DFT results

Within r²SCAN, Ti2Ni9Pt (P4/mmm) is found to have a unscreened plasma energy of free electrons of 3.43 eV, a least unscreened plasma energy over polarisations of 1.82 eV, a plasmonic quality −ε1/ε2 at 633 nm of 0.01, a sunlight absorbed by an opaque piece of 34 %, a daylight through a 10 nm film of 12 % and a width of hyperbolic range of 0.00 eV. the Ta-Nb-Mo compound Ta<sub>8</sub>NbMo<sub>2</sub> (C2/m, no. 12) was studied in r²SCAN, where its unscreened plasma energy of free electrons equals 5.66 eV, its least unscreened plasma energy over polarisations equals 5.24 eV, its lowest plasmon equals 22.65 eV, its plasmonic quality −ε1/ε2 at 633 nm equals 0.06, its sunlight absorbed by an opaque piece equals 34 % and its daylight through a 10 nm film equals 26 %. Within r²SCAN, HfPt2Au (Pmmn) is found to have a unscreened plasma energy of free electrons of 5.18 eV, a least unscreened plasma energy over polarisations of 4.09 eV, a lowest plasmon of 12.44 eV, a sunlight absorbed by an opaque piece of 46 %, a daylight through a 10 nm film of 23 % and a width of hyperbolic range of 0.00 eV. the Ir-Pd-Pt compound IrPd<sub>3</sub>Pt<sub>4</sub> (I4/mmm, no. 139) was studied in r²SCAN, where its unscreened plasma energy of free electrons equals 5.83 eV, its least unscreened plasma energy over polarisations equals 5.37 eV, its plasmonic quality −ε1/ε2 at 633 nm equals 1.0, its sunlight absorbed by an opaque piece equals 19 %, its daylight through a 10 nm film equals 16 % and its width of hyperbolic range equals 0.00 eV. the Zr-In-Ga compound Zr<sub>6</sub>In<sub>5</sub>Ga (Immm, no. 71) was studied in r²SCAN, where its unscreened plasma energy of free electrons equals 4.38 eV, its least unscreened plasma energy over polarisations equals 3.50 eV, its lowest plasmon equals 14.50 eV, its sunlight absorbed by an opaque piece equals 47 %, its daylight through a 10 nm film equals 28 % and its width of hyperbolic range equals 0.00 eV. Within r²SCAN, iron cobalt silicide (FeCoSi) (P-62m, no. 189) is found to have a unscreened plasma energy of free electrons of 2.47 eV, a lowest plasmon of 20.82 eV, a sunlight absorbed by an opaque piece of 43 %, a daylight through a 10 nm film of 23 %, a width of hyperbolic range of 0.00 eV and a mean interband ε2 from 800 to 2500 nm of 39. Within r²SCAN, Y2Ir5InGa2 (P4/mbm) is found to have a unscreened plasma energy of free electrons of 3.88 eV, a least unscreened plasma energy over polarisations of 2.67 eV, a lowest plasmon of 13.18 eV, a plasmonic quality −ε1/ε2 at 633 nm of 0.01, a sunlight absorbed by an opaque piece of 41 % and a daylight through a 10 nm film of 26 %. MnP-type CoAs was studied in r²SCAN, where its unscreened plasma energy of free electrons equals 3.85 eV, its least unscreened plasma energy over polarisations equals 3.35 eV, its lowest plasmon equals 21.79 eV, its sunlight absorbed by an opaque piece equals 49 %, its daylight through a 10 nm film equals 29 % and its width of hyperbolic range equals 0.00 eV. Within r²SCAN, strontium magnesium platinum phosphide (Sr<sub>2</sub>MgPt<sub>7</sub>P<sub>3</sub>) (I-4m2, no. 119) is found to have a unscreened plasma energy of free electrons of 2.45 eV, a least unscreened plasma energy over polarisations of 1.27 eV, a lowest plasmon of 15.54 eV, a plasmonic quality −ε1/ε2 at 633 nm of 0.23, a sunlight absorbed by an opaque piece of 42 % and a daylight through a 10 nm film of 29 %. Within r²SCAN, BaCaCuGe<sub>2</sub>Si (Fmmm, no. 69) is found to have a unscreened plasma energy of free electrons of 1.82 eV, a least unscreened plasma energy over polarisations of 1.40 eV, a lowest plasmon of 12.27 eV, a sunlight absorbed by an opaque piece of 58 %, a daylight through a 10 nm film of 27 % and a width of hyperbolic range of 0.00 eV. the Sr-Ni-Ga compound Sr<sub>2</sub>Ni<sub>2</sub>Ga<sub>3</sub> (C2/m, no. 12) was studied in r²SCAN, where its unscreened plasma energy of free electrons equals 3.71 eV, its least unscreened plasma energy over polarisations equals 2.98 eV, its lowest plasmon equals 12.41 eV, its sunlight absorbed by an opaque piece equals 45 %, its daylight through a 10 nm film equals 30 % and its width of hyperbolic range equals 0.00 eV. the Ti-Mo-Zn compound Ti<sub>2</sub>MoZn (Fm-3m, no. 225) was studied in r²SCAN, where its unscreened plasma energy of free electrons equals 4.30 eV, its lowest plasmon equals 9.57 eV, its plasmonic quality −ε1/ε2 at 633 nm equals 0.35, its sunlight absorbed by an opaque piece equals 38 %, its daylight through a 10 nm film equals 21 % and its mean interband ε2 from 800 to 2500 nm equals 40. Within r²SCAN, the Y-Cu-Ga compound Y<sub>2</sub>Cu<sub>2</sub>Ga<sub>3</sub> (Cmcm, no. 63) is found to have a unscreened plasma energy of free electrons of 3.38 eV, a least unscreened plasma energy over polarisations of 3.13 eV, a lowest plasmon of 14.02 eV, a sunlight absorbed by an opaque piece of 45 %, a daylight through a 10 nm film of 29 % and a width of hyperbolic range of 0.00 eV. Within r²SCAN, titanium tungsten carbide (Ti<sub>3</sub>WC<sub>4</sub>) (R-3m, no. 166) is found to have a unscreened plasma energy of free electrons of 4.35 eV, a lowest plasmon of 12.54 eV, a sunlight absorbed by an opaque piece of 47 %, a daylight through a 10 nm film of 34 %, a width of hyperbolic range of 0.00 eV and a mean interband ε2 from 800 to 2500 nm of 37. Within r²SCAN, Sc<sub>2</sub>Mg<sub>2</sub>PtCuZn<sub>2</sub> (P-4m2, no. 115) is found to have a unscreened plasma energy of free electrons of 5.20 eV, a least unscreened plasma energy over polarisations of 5.13 eV, a lowest plasmon of 12.99 eV, a plasmonic quality −ε1/ε2 at 633 nm of 0.76, a sunlight absorbed by an opaque piece of 35 % and a daylight through a 10 nm film of 47 %. the Fe-Pd-Ag compound Fe<sub>2</sub>Pd<sub>3</sub>Ag (P4/mmm, no. 123) was studied in r²SCAN, where its unscreened plasma energy of free electrons equals 6.36 eV, its least unscreened plasma energy over polarisations equals 5.92 eV, its plasmonic quality −ε1/ε2 at 633 nm equals 0.33, its sunlight absorbed by an opaque piece equals 34 %, its daylight through a 10 nm film equals 23 % and its width of hyperbolic range equals 0.00 eV.